Computed values

## scheelite HfGeO4
DFT-PBE results
cell volume V: 255.0 Å³
number of atoms in the cell: 24

## ZnGa2ZrN4 in I-4, no. 82
DFT-PBEsol results
cell volume: 198.1 Å³
number of formula units Z: 2

## wurtzite AlSb in P63mc, no. 186
DFT-r2SCAN results
unit cell volume: 118.2 Å³
number of atoms in the cell: 4

## CeCoSiH in P4/nmm, no. 129
SOGGA11 results
unit cell volume: 113.6 Å³
number of atoms in the cell: 8